Calculated properties

When AgLaMgSe3 (space group Pnma) is calculated with PET-MAD, harmonic, on a structure that the potential relaxed and DFT didn't, the ratio of the lowest phonon gap's upper edge to its lower (1 if there is no gap) by a learned potential is 1, the zero-point energy by a learned potential is 23.1 meV per atom and the vibrational entropy at 298 K by a learned potential is 248.4 J/(mol K).

We ran PET-MAD, harmonic, on a structure that the potential relaxed and DFT didn't on AlMo3O6 (space group R-3) and found that its ratio of the lowest phonon gap's upper edge to its lower (1 if there is no gap) by a learned potential is 1.03, its zero-point energy by a learned potential is 73.4 meV per atom and its vibrational entropy at 298 K by a learned potential is 156 J/(mol K).

We ran a learned potential, harmonic, on a structure that the potential relaxed and DFT didn't on TiRh2Pt5BeSi (space group I4mm) and found that its ratio of the lowest phonon gap's upper edge to its lower (1 if there is no gap) by a learned potential is 1.41, its zero-point energy by a learned potential is 38.1 meV per atom and its vibrational entropy at 298 K by a learned potential is 306 J/(mol K).

Measurements on LiAlO2 (phase not stated) find a standard entropy of 53.31 J/(mol K) (298 K). When alpha-LiAlO2 is calculated with a learned potential, harmonic, on a structure that the potential relaxed and DFT didn't, the ratio of the lowest phonon gap's upper edge to its lower (1 if there is no gap) by a learned potential is 1, the zero-point energy by a learned potential is 87.0 meV per atom and the vibrational entropy at 298 K by a learned potential is 44.8 J/(mol K).

When CuNiMnO4 (space group P4322) is calculated with a learned potential, harmonic, on a structure that the potential relaxed and DFT didn't, the ratio of the lowest phonon gap's upper edge to its lower (1 if there is no gap) by a learned potential is 1, the zero-point energy by a learned potential is 68.5 meV per atom and the vibrational entropy at 298 K by a learned potential is 123.9 J/(mol K).

We ran a learned potential, harmonic, on a structure that the potential relaxed and DFT didn't on LaZnC (space group C2/m) and found that its ratio of the lowest phonon gap's upper edge to its lower (1 if there is no gap) by a learned potential is 1.25, its zero-point energy by a learned potential is 46.7 meV per atom and its vibrational entropy at 298 K by a learned potential is 99.6 J/(mol K).

When Na3Li3Fe3P4O16 (space group I213) is calculated with a learned potential, harmonic, on a structure that the potential relaxed and DFT didn't, the ratio of the lowest phonon gap's upper edge to its lower (1 if there is no gap) by a learned potential is 1.08, the zero-point energy by a learned potential is 81.7 meV per atom and the vibrational entropy at 298 K by a learned potential is 554 J/(mol K).

When Mg2Ti3 (space group C2/m) is calculated with PET-OMat, harmonic, on a structure that the potential relaxed and DFT didn't, the ratio of the lowest phonon gap's upper edge to its lower (1 if there is no gap) by a learned potential is 1, the zero-point energy by a learned potential is 32.4 meV per atom and the vibrational entropy at 298 K by a learned potential is 157.5 J/(mol K).

When Ba3Mo2O9 (space group R-3c) is calculated with a learned potential, harmonic, on a structure that the potential relaxed and DFT didn't, the ratio of the lowest phonon gap's upper edge to its lower (1 if there is no gap) by a learned potential is 1.11, the zero-point energy by a learned potential is 61.2 meV per atom and the vibrational entropy at 298 K by a learned potential is 337 J/(mol K).

When Ca7PtGa16Se16S16 (space group P2) (element: Pt) is calculated with a learned potential, harmonic, on a structure that the potential relaxed and DFT didn't, the ratio of the lowest phonon gap's upper edge to its lower (1 if there is no gap) by a learned potential is 1.04, the zero-point energy by a learned potential is 35.2 meV per atom, the vibrational entropy at 298 K by a learned potential is 1803 J/(mol K), the mean frequency of Pt's vibrations by a learned potential is 118 cm⁻¹ and the root-mean-square displacement of Pt along one axis at 298 K by a learned potential is 0.087 Å.

We ran a learned potential, harmonic, on a structure that the potential relaxed and DFT didn't on LaAg4Cd7 (space group I4_1/a) (element: La) and found that its ratio of the lowest phonon gap's upper edge to its lower (1 if there is no gap) by a learned potential is 1, its zero-point energy by a learned potential is 18.3 meV per atom, its vibrational entropy at 298 K by a learned potential is 556 J/(mol K), its mean frequency of La's vibrations by a learned potential is 74 cm⁻¹ and its root-mean-square displacement of La along one axis at 298 K by a learned potential is 0.113 Å.

We ran a learned potential, harmonic, on a structure that the potential relaxed and DFT didn't on W5Mn2B6 (space group Amm2) and found that its ratio of the lowest phonon gap's upper edge to its lower (1 if there is no gap) by a learned potential is 1.05, its zero-point energy by a learned potential is 67.7 meV per atom and its vibrational entropy at 298 K by a learned potential is 255 J/(mol K).

We ran a learned potential, harmonic, on a structure that the potential relaxed and DFT didn't on Ca8Mn15SnSb16 (space group Cm) (element: Sn) and found that its ratio of the lowest phonon gap's upper edge to its lower (1 if there is no gap) by a learned potential is 1, its zero-point energy by a learned potential is 23.9 meV per atom, its vibrational entropy at 298 K by a learned potential is 1592 J/(mol K), its mean frequency of Sn's vibrations by a learned potential is 103 cm⁻¹ and its root-mean-square displacement of Sn along one axis at 298 K by a learned potential is 0.117 Å.

We ran PET-OMat, harmonic, on a structure that the potential relaxed and DFT didn't on La2TiAu4O2 (space group I4/mmm) and found that its ratio of the lowest phonon gap's upper edge to its lower (1 if there is no gap) by a learned potential is 1.09, its zero-point energy by a learned potential is 27.8 meV per atom and its vibrational entropy at 298 K by a learned potential is 362.7 J/(mol K).

We ran PET-MAD, harmonic, on a structure that the potential relaxed and DFT didn't on MgCoSb6 (space group P-1) and found that its ratio of the lowest phonon gap's upper edge to its lower (1 if there is no gap) by a learned potential is 1.05, its zero-point energy by a learned potential is 25.3 meV per atom and its vibrational entropy at 298 K by a learned potential is 318.4 J/(mol K).

When Hf4S5 (space group Cm) is calculated with PET-MAD, harmonic, on a structure that the potential relaxed and DFT didn't, the ratio of the lowest phonon gap's upper edge to its lower (1 if there is no gap) by a learned potential is 1.62, the zero-point energy by a learned potential is 41.3 meV per atom and the vibrational entropy at 298 K by a learned potential is 252.0 J/(mol K).

When La2TbTiO6 (space group Pmc2_1) is calculated with PET-OMat, harmonic, on a structure that the potential relaxed and DFT didn't, the ratio of the lowest phonon gap's upper edge to its lower (1 if there is no gap) by a learned potential is 1, the zero-point energy by a learned potential is 49.7 meV per atom and the vibrational entropy at 298 K by a learned potential is 251 J/(mol K).

We ran PET-OMat, harmonic, on a structure that the potential relaxed and DFT didn't on CrMnAsF (space group Pmmn) and found that its ratio of the lowest phonon gap's upper edge to its lower (1 if there is no gap) by a learned potential is 1, its zero-point energy by a learned potential is 30.4 meV per atom and its vibrational entropy at 298 K by a learned potential is 136.8 J/(mol K).

When CrHf2Ge2TaN8 (space group P222_1) is calculated with a learned potential, harmonic, on a structure that the potential relaxed and DFT didn't, the ratio of the lowest phonon gap's upper edge to its lower (1 if there is no gap) by a learned potential is 1, the zero-point energy by a learned potential is 74.4 meV per atom and the vibrational entropy at 298 K by a learned potential is 245 J/(mol K).

When SrY2NiO5 (space group Pnma) is calculated with PET-OMat, harmonic, on a structure that the potential relaxed and DFT didn't, the ratio of the lowest phonon gap's upper edge to its lower (1 if there is no gap) by a learned potential is 1.01, the zero-point energy by a learned potential is 52.5 meV per atom and the vibrational entropy at 298 K by a learned potential is 211.5 J/(mol K).

We ran a learned potential, harmonic, on a structure that the potential relaxed and DFT didn't on Sr2O(CN2) (space group R-3m) and found that its ratio of the lowest phonon gap's upper edge to its lower (1 if there is no gap) by a learned potential is 1.48, its zero-point energy by a learned potential is 78.6 meV per atom and its vibrational entropy at 298 K by a learned potential is 138.0 J/(mol K).

When FeCd11As24 (space group C222) is calculated with a learned potential, harmonic, on a structure that the potential relaxed and DFT didn't, the ratio of the lowest phonon gap's upper edge to its lower (1 if there is no gap) by a learned potential is 1, the zero-point energy by a learned potential is 27.5 meV per atom and the vibrational entropy at 298 K by a learned potential is 1379 J/(mol K).

We ran PET-MAD, harmonic, on a structure that the potential relaxed and DFT didn't on CaMgRh2O5 (space group P2/m) and found that its ratio of the lowest phonon gap's upper edge to its lower (1 if there is no gap) by a learned potential is 1, its zero-point energy by a learned potential is 70.1 meV per atom and its vibrational entropy at 298 K by a learned potential is 144.0 J/(mol K).

We ran PET-MAD, harmonic, on a structure that the potential relaxed and DFT didn't on BaZnTi2N4 (space group P2_13) and found that its ratio of the lowest phonon gap's upper edge to its lower (1 if there is no gap) by a learned potential is 1.11, its zero-point energy by a learned potential is 65.5 meV per atom and its vibrational entropy at 298 K by a learned potential is 169.6 J/(mol K).